DFT results

hexagonal CdKBO₃ in P6₃/mmc was studied in r²SCAN, where its E above hull equals 40 meV/atom, its E_coh equals 4.80 eV/atom and its D_calc equals 4.48 g/cc.

monoclinic Fe₂O₇C₂ in P2₁/c was studied in r2SCAN+U, where its E above hull equals 90 meV/atom and its D_calc equals 2.10 g/cc.

Within r2SCAN+rVV10, trigonal Ga₂FeS₄ is found to have an E above hull of 27 meV/atom and a D_calc of 3.85 g/cc.

tetragonal VLi₂RbSe₄ in I4̄2m was studied in r2SCAN+rVV10, where its E above hull equals 69 meV/atom, its E_coh equals 3.59 eV/atom and its D_calc equals 3.68 g/cc.